First-principles data

| crystal | space group | method | remark | formation energy [eV/atom] |
|---|---|---|---|---|
| trigonal HgPbSSe | P3m1, trigonal | DFT (PBEsol) | - | -0.21 |
| orthorhombic Ge2MnSc | Pbam, orthorhombic | DFT (r2SCAN) | - | -0.55 |
| Cs2MnVS4 | Fddd | r²SCAN+rVV10 | - | -1.35 |
| orthorhombic Hf3MnN | Cmcm, orthorhombic | DFT (r2SCAN) | - | -0.85 |
| trigonal AsBaF6Na | P312, trigonal | DFT (r2SCAN) | - | -2.96 |
| Cu2PaF8 | Fmm2 | r²SCAN+U | - | -2.94 |
| monoclinic Br2S2Zr | C2/m, monoclinic | DFT (LDA) | doubtful: it includes the strain energy of another functional's geometry | -1.46 |
| tetragonal Al2InZn2 | I4/mmm, tetragonal | DFT (r2SCAN) | - | 0.07 |
| orthorhombic F7HMgSrZn2 | Amm2, orthorhombic | optB86b-vdW | doubtful: it includes the strain energy of another functional's geometry | -2.72 |
| orthorhombic In6Sc5Zr | Immm, orthorhombic | DFT (r2SCAN) | - | -0.53 |
| cubic O24Pb8TiZr7 | Pm-3m, cubic | r²SCANh | - | -2.63 |
| GaAl2P3 | Cmc21 | r²SCAN+D3(BJ)-ATM | - | -0.65 |
| hexagonal CoGa3Sc3Sn2 | P-62m, hexagonal | DFT (r2SCAN) | - | -0.54 |
| Al2TeSe | P-6m2 | PBEsol+D3(BJ) | doubtful: it includes the strain energy of another functional's geometry | -0.37 |
| tetragonal Rh2SnTi | I4/mmm, tetragonal | hybrid DFT (HSE06) | - | -0.95 |
| monoclinic InKSe2 | C2/c, monoclinic | LAK | - | -1.14 |